First-principles data

| formula | space group | case | method | remark | result | experiment |
|---|---|---|---|---|---|---|
| cubic double perovskite Sr2AlSbO6 | - | - | r²SCAN | - | bulk modulus B 177 GPa | - |
| ZnMoO4 (zinc molybdate) | P-1 | partner: Ag(001), face: (0 0 1) | r²SCAN | - | r2SCAN work of adhesion to Ag(001) 0.41 J/m²; adhesion-to-cohesion ratio for contact with silver (001) at the r²SCAN level 0.21; interfacial energy with Ag(001) (r2SCAN) 0.96 J/m² | - |
| Br5 Cl1 Cs2 Ge1 | I4mm | - | AM05 | - | lowest zone-center optical phonon frequency (negative if imaginary) 38.26 cm-1 | - |
| Ag1 Ca1 Sc1 Te3 | P21/m | - | r2SCAN+rVV10 | - | elastic stiffness C11 57.5 GPa; elastic stiffness C12 24.8 GPa; elastic stiffness C13 39.2 GPa; elastic stiffness C22 91.9 GPa; elastic stiffness C23 33.9 GPa; elastic stiffness C33 59.6 GPa | - |
| Ca1 Dy3 Ni6 O2 P6 | P4mm | - | r²SCAN | - | density ρ 7.05 g/cc; energy above the convex hull of competing phases 35 meV/atom; total DOS at the Fermi energy 0.37 per eV per atom | - |
| RhNbO4 | I41md | at 600 K | r²SCAN | - | lattice thermal conductivity along the a axis 5.7 W/(m·K); lattice thermal conductivity along the b axis 5.7 W/(m·K); LTC along the c-axis 4.9 W/(m·K) | - |
| C1 F8 O10 V8 | P-1 | - | r2SCAN+U | - | G 36 GPa; elastic modulus (E) 97 GPa | - |
| Mo1 Ta8 | I4/mmm | neutral C interstitial (C_i), relative to the pure elements, supercell of 27 atoms | rev-vdW-DF2 | doubtful: it includes the strain energy of another functional's geometry | defect formation enthalpy ΔH_f -0.97 eV | - |
| Pt1 Si1 Ta1 | P-62m | - | r²SCAN | - | E_form -0.70 eV per atom | - |
| Fm-3m BaF2(111) on F-43m InP(111)B, fit 2 | - | - | r2SCAN+rVV10 with HSE06 band edges | - | ΔE_v (BaF2 relative to InP) -4.66 eV; ΔE_c (BaF2 relative to InP) 2.80 eV | - |
| Pt1 Ta1 | P4/mmm | - | PBEsol | - | lowest zone-center optical phonon frequency (negative if imaginary) 118.9 cm-1; phonon contribution to the basal-plane electrical resistivity at room temperature 9.842 μΩ cm; ρ_ph(300 K) along c 9.990 μΩ cm; dimensionless electron–phonon coupling λ_el-ph 0.337; 300 K electron mean free path 9.532 nm | - |
| FeNb2S6 | Cm | - | PET-OMat-S+D3(BJ) (machine-learned potential) | - | average volume per atom 17.4 Å^3/atom | - |
| Cu3 Ni5 | R-3m | - | r²SCAN | - | elastic stiffness C11 347 GPa; elastic stiffness C12 141 GPa; elastic stiffness C13 114 GPa; elastic stiffness C33 366 GPa; elastic stiffness C44 68.6 GPa; elastic stiffness C14 36.7 GPa | - |
| Ba1 O5 Pt1 Sm2 | P4/mbm | antisite Pt on the Ba sublattice (Pt_Ba) | HSE06 | further charges may be stable; 4f levels left out | (−/+) CTL above the VBM 0.77 eV; (−/+) CTL below the CBM 3.13 eV; (2−/−) CTL above the VBM 2.25 eV; (2−/−) CTL below the CBM 1.65 eV | - |
| K2ZrSi3O9 | P63/m | K vacancy, in the growth that favours it most | r2SCAN with HSE06 band edges | further charges may be stable | formation energy (charge +1, Fermi level at VBM) 2.40 eV; formation energy (charge 0, Fermi level at VBM) 1.94 eV; formation energy (charge -1, Fermi level at VBM) 3.46 eV | - |
| V2WMo3 | Cmmm | - | r²SCAN | - | bulk modulus B 257 GPa | - |
| rhombohedral lanthanum ferrite | - | +2.4% (0001) biaxial strain | r²SCAN | - | unit cell dimension a 5.746 Å; lattice parameter c 13.22 Å; density ρ 6.396 g/cc; mean nearest-neighbour (NN) spacing 2.118 Å; minimum distance from Fe to its nearest neighbors 2.041 Å; distance from iron to the furthest atom in its first coordination sphere 2.041 Å | unstrained LaFeO3 (orthorhombic perovskite, Pbnm setting, Pnma): density 6.656 g/cm³ (X-ray density) |
| O2 Sc2 Te1 | P63/mmc | - | HSE06 | - | theoretical lowest direct bandgap 1.04 eV | - |
| Ca1 Cu1 La1 Pt1 | F-43m | - | r²SCAN | - | density of states at the Fermi energy including spin-orbit interaction 0.62 per eV per atom; atomization energy per atom with SOC 4.34 eV per atom | - |
| Ba1 Ni1 O8 Ru2 | C2/m | - | r2SCAN+U | - | effective mass of holes in the b direction 2.7 mₑ; hole effective mass along the a axis 14 mₑ | - |
| In2SiTe | I-42d | at 600 K | r2SCAN+rVV10 | - | κ_L 2.6 W/(m·K); phonon thermal conductivity of the isotopically pure crystal 2.6 W/(m·K); κ_L at 100 nm grain size 1.7 W/(m·K); thermal diffusivity α (lattice only) 2.0 mm²/s; volumetric heat capacity at constant volume 1.29 MJ/(m³ K); anharmonic linewidth/frequency (heat-capacity-weighted, %) 2.1 | - |
| Ba1 Cu1 S3 Sc1 | Cmcm | negative charge carriers (e⁻) | r2SCAN + spin-orbit coupling | The undoped crystal's own electrons and holes change the coefficient by 10 μV/K or more up to 10¹⁸ per cm³ at 900 K, and the second set's often at heavier doping and lower temperature too. Those values hang on the gap, and on giving electrons and holes the same relaxation time. r2SCAN usually makes a gap too narrow. HSE06 gives these bands a gap of 1.76 eV | absolute Seebeck coefficient S(T = 900 K) at doping level N = 1e+18 cm⁻³ -592 μV/K; absolute Seebeck coefficient S(T = 900 K) at doping level N = 1e+19 cm⁻³ -420 μV/K; absolute Seebeck coefficient S(T = 900 K) at doping level N = 1e+20 cm⁻³ -230 μV/K; absolute Seebeck coefficient S(T = 900 K) at doping level N = 1e+21 cm⁻³ -82 μV/K | - |
| CsCl-type TaW | - | - | PBEsol + spin-orbit coupling | - | electrical resistivity at 300 K 6.1 μΩ cm | - |
| Co3 Mn5 | P4/mmm | - | r2SCAN, harmonic | - | lowest Γ-point optical phonon frequency (r2SCAN, negative if imaginary) 110 cm-1; highest q = 0 phonon frequency from the analytic part of the r2SCAN dynamical matrix 301 cm-1; r2SCAN frequency of the softest cell-doubling mode (imaginary shown as negative) 57 cm-1; frequency of the leading phonon instability in r²SCAN (negative, 0 if no mode is unstable) 0 cm-1; highest lattice vibrational frequency from the r2SCAN meta-GGA 303 cm-1; ⟨ω_ph⟩ (r2SCAN) 214 cm-1 | - |
| krieselite (Al2GeO4F2) | - | temperature: 600 K | r²SCAN | - | phonon frequency at 50% of cumulative κ_lat (grain size 100 nm) 113 cm-1; phonon frequency at 90% of cumulative κ_lat (grain size 100 nm) 343 cm-1 | - |
| Ba6Y2Fe4O15 | P2/c | - | r2SCAN+U | - | E_form -2.77 eV per atom | - |
| Co1 Mo1 Nb1 Ti1 | P4mm | - | PBEsol | - | average volume per atom 14.6 Å^3/atom | - |
| Be2 F7 Na2 | C2/m | - | r²SCAN | - | E above hull 63 meV/atom; E_coh 4.41 eV per atom; density ρ 2.31 g/cc | - |
| Se7 Sn3 | P-1 | - | r2SCAN+rVV10 | - | magnetic moment 0.00 Bohr magnetons per atom | - |
| C12H12DyNaO12 | C2221 | - | r2SCAN+rVV10 | - | effective mass of holes in the c direction 1.0 mₑ | - |
| blossite (copper pyrovanadate) | - | - | r²SCAN | - | mean Cu on-site force constant 193 N/m; mean V on-site force constant 735 N/m; mean O on-site force constant 247 N/m | - |
| TaNb2VN4 | Pmm2 | at 9 GPa | PET-MAD-S 1.6 (machine-learned potential) | without LO-TO splitting | ω_max(Γ) 715 cm-1 | - |